We ran PBEsol on Al$_2$Rb$_2$S$_3$Se (Pm) and found that its unit-cell volume is 254.1 Å³ and its number of formula units Z is 1.
When CaSi$_3$Zn$_4$ (P4/mmm) is calculated with PBEsol, the conventional cell volume is 137.0 Å³ and the number of atoms in the cell is 8.